Calculated properties

Q: What does r²SCAN+U give for Y3Al3Cr2O12 [#230] (remark: the magnetic order is undecided)?
A: The magnetic moment is 6.0 μB/formula unit.

Q: What does DFT (r2SCAN) give for KNbO3 [Pm-3m]?
A: The magnetic moment is 0.00 μB/formula unit.

Task: estimate the rev-vdW-DF2 result for MgMn2C [#160] (remark: another spin order may be lower).
Answer: magnetic moment 4.00 μB/formula unit

Task: estimate the DFT (r2SCAN) result for V3N2 [R-3c].
Answer: magnetic moment 0.00 μB/formula unit

Task: estimate the DFT (r2SCAN) result for La3Pd2Sn2 [#57].
Answer: magnetic moment 0.83 μB/formula unit

Task: estimate the DFT (PBE) result for MgAlGe [#129].
Answer: magnetic moment 0.00 μB/formula unit

Task: estimate the DFT (r2SCAN) result for Co3InGe2 [#191].
Answer: magnetic moment 0.00 μB/formula unit

Task: estimate the r²SCAN+rVV10 result for SrBi2O4 [#135].
Answer: magnetic moment 0.00 μB/formula unit